[r²SCAN] Ca3Mg2Cu7 (R-3m): width of the energy range where the principal components of Re ε differ in sign = 0.00 eV, interband ε2 averaged over 800–2500 nm = 41